RPBE run on CuCr2Se4 (Fd-3m), (100) surface finished: hydrogen adsorption energy calculated with the RPBE functional = -0.04 eV, OH adsorption energy (RPBE) = 0.45 eV, relative adsorption energy E_ad(H) − E_ad(OH) at the RPBE level = -0.49 eV